DFT results

HSE06+D3(BJ) gives Bi2STe2 (P2/m) (remark: doubtful: it includes the strain energy of another functional's geometry) an energy of formation of -0.27 eV per atom. r²SCAN gives HfLaO6Sb (P312) (600 K) a cubic forces at classical thermal displacements percent of harmonic of 21, a four phonon percent of heat carrying phonons scattering of 8 and a tunnelling percent of conductivity of 11.